First-principles data

LaY3AgAu (space group I4/mmm)
functional: PBEsol
unit cell volume (Z = 4): 624.6 Å³
volume per atom: 26.03 Å³

In6GaAs7 (space group R3)
functional: PBEsol
volume of the conventional unit cell (hexagonal axes): 1150 Å³
number of formula units Z: 3

AgLiAl2Se4 (space group I-4)
functional: MACE-MPA-0 (machine-learned potential)
unit cell volume: 393.9 Å³
number of formula units Z: 2

Ga2SiGeO6 (space group P31m)
functional: r2SCAN
volume of the conventional unit cell: 120.3 Å³
number of formula units Z: 1

GaGeTe (space group C2/m)
functional: r²SCAN+D3(BJ)
volume of the conventional unit cell (Z = 4): 331.2 Å³

SbPO4 (space group Cmcm)
functional: optB86b-vdW
volume of the unit cell (Z = 4): 321.9 Å³

CsCdScSe3 (space group Cmcm)
functional: r²SCAN+rVV10
volume of the unit cell: 698.9 Å³
number of atoms in the cell: 24

KLaCu2B2Se6 (space group P-3)
functional: HSE06
cell volume V (Z = 1): 339.7 Å³

Pt4Sn3GeSe4 (space group P1)
functional: PET-OMat-S (machine-learned potential)
unit cell volume: 250.3 Å³
number of formula units Z: 1

RuNi3Cu2 (space group P3m1)
functional: r2SCAN
remark: doubtful
unit-cell volume (Z = 1): 69.06 Å³

Zr2Co4P3 (space group P-62m)
functional: r2SCAN
unit cell volume: 456.5 Å³
number of atoms in the cell: 36

WMo3Se4S4 (space group P-6m2)
functional: r²SCAN+rVV10
unit cell volume: 231.7 Å³
number of formula units Z: 1
volume per atom: 19.31 Å³

cubic CsPbCl3 (space group Pm-3m)
functional: PBE
volume of the unit cell (5 atoms): 189.2 Å³

K2TlPu3O12 (space group R-3m)
functional: r²SCAN+U
unit cell volume (hexagonal axes): 936.4 Å³
number of formula units Z: 3

Tl2ScInBr6 (space group R-3)
functional: r²SCAN+rVV10
unit cell volume (hexagonal axes, 30 atoms): 1010 Å³

NaTh2Ga2Ge2N2 (space group R-3m)
functional: r²SCAN+rVV10
unit-cell volume (hexagonal axes, 54 atoms): 1084 Å³
volume per atom: 20.08 Å³

ZrMn6AlSn5 (space group P-6m2)
functional: PET-OMat-S (machine-learned potential)
unit cell volume: 220.1 Å³
number of atoms in the cell: 13

Ca4PtO6 (space group R-3c)
functional: r2SCAN
conventional cell volume (hexagonal axes): 842.8 Å³
number of atoms in the cell: 66

MgCd4Se5 (space group I-4)
functional: PBEsol
volume of the unit cell: 554.0 Å³
number of formula units Z: 2
volume per atom: 27.70 Å³

Sc2Ir5SiB2 (space group P4/mbm)
functional: r2SCAN
cell volume (20 atoms): 262.2 Å³

chalcopyrite MgSiN2
functional: SevenNet-0 (machine-learned potential)
cell volume V (Z = 4): 172.9 Å³

Zn5SeS3Te (space group Cm)
functional: Stillinger-Weber (force field)
cell volume: 446.3 Å³
number of formula units Z: 2
volume per atom: 22.32 Å³

wolframite-type MnMoO4 (space group P2/c)
functional: SevenNet-l3i5 (machine-learned potential)
remark: not the ground state
volume of the unit cell: 144.4 Å³
number of formula units Z: 2
volume per atom: 12.04 Å³

ZrNb2V2O6 (space group Cmcm)
functional: r²SCAN+U
unit-cell volume (44 atoms): 498.1 Å³

RbAgTe (space group P6_3/mmc)
functional: LAK
unit cell volume (Z = 2): 217.1 Å³
volume per atom: 36.18 Å³

Sc4Se3Te3 (space group P2/m)
functional: LDA
unit-cell volume: 253.6 Å³
number of formula units Z: 1
volume per atom: 25.36 Å³

CdTcCl6 (space group P-31m)
functional: r²SCAN+rVV10
unit cell volume (8 atoms): 210.3 Å³

Ba2LaRuO6 (space group R-3)
functional: SevenNet-0 (machine-learned potential)
remark: not the ground state
cell volume (hexagonal axes): 484.1 Å³
number of formula units Z: 3

CrThSe3 (space group Pnma)
functional: r2SCAN
volume of the unit cell: 476.8 Å³
number of atoms in the cell: 20

WZ AlAs
functional: PET-MAD-S 1.6 (machine-learned potential)
cell volume: 91.80 Å³
number of atoms in the cell: 4
volume per atom: 22.95 Å³

InSc3Ag2 (space group P4/mmm)
functional: PBEsol
volume of the conventional unit cell (6 atoms): 120.8 Å³

MgV2F6 (space group P2_1)
functional: r²SCAN+U
conventional cell volume (18 atoms): 215.6 Å³
volume per atom: 11.98 Å³